Computed values

| formula | symmetry | method | remark | result |
|---|---|---|---|---|
| HfTa<sub>2</sub>O<sub>4</sub> | I4<sub>1</sub>/amd | PET-OMat-S (machine-learned potential) | doubtful: this method may have relaxed the cell to another structure than the given one | conventional cell volume 320.7 Å³; number of atoms in the cell 28 |
| InScAl<sub>2</sub>O<sub>6</sub> | Cm | DFT-PBEsol | - | volume of the conventional unit cell (20 atoms) 215.3 Å³ |
| Sc<sub>4</sub>P<sub>3</sub> | R-3m | r2SCAN+rVV10 | - | conventional cell volume (hexagonal axes) 422.5 Å³; number of atoms in the cell 21 |
| TbNiGe2 | Cmcm | DFT (r2SCAN) | - | unit-cell volume (16 atoms) 281.4 Å³; volume per atom 17.59 Å³ |
| LaRu<sub>2</sub>Ge | Cmcm | DFT-PBEsol | - | unit cell volume 308.4 Å³; number of atoms in the cell 16 |
| RhSiTe | P2<sub>1</sub>/c | r2SCAN+rVV10 | - | cell volume V 229.2 Å³; number of atoms in the cell 12 |
| HfIn | R-3m | DFT (r2SCAN) | - | volume of the conventional unit cell (hexagonal axes, 6 atoms) 133.3 Å³ |
| Ge2O3 | R-3 | r2SCAN+rVV10 | - | unit-cell volume (hexagonal axes, Z = 6) 395.5 Å³; volume per atom 13.18 Å³ |
| Cu<sub>4</sub>In<sub>3</sub>AlSe<sub>8</sub> | P1 | r2SCAN+rVV10 | - | unit-cell volume 375.4 Å³; number of formula units Z 1 |
| Ba2ZrS4 | I4/mmm | r2SCAN+rVV10 | - | cell volume V (14 atoms) 387.7 Å³ |
| Au<sub>3</sub>Cu | Pmmn | rMS-RPBEl | - | unit cell volume (Z = 2) 126.9 Å³ |
| B<sub>3</sub>N<sub>2</sub>P | I-4m2 | GAM | - | volume of the unit cell (Z = 2) 92.45 Å³ |
| Cu<sub>2</sub>InAlS<sub>4</sub> | I-4 | BLYP+D3 | - | cell volume V 325.4 Å³; number of formula units Z 2 |
| MoMn<sub>3</sub>C | Pm-3m | DFT (r2SCAN) | - | cell volume V 55.90 Å³; number of formula units Z 1 |
| Cu<sub>4</sub>Se<sub>5</sub>S | Pmmn | DFT (r2SCAN) | - | unit cell volume 386.0 Å³; number of formula units Z 2 |
| CuPO<sub>2</sub>F<sub>2</sub> | C2/m | r2SCAN+rVV10 | - | volume of the unit cell (Z = 4) 342.2 Å³; volume per atom 14.26 Å³ |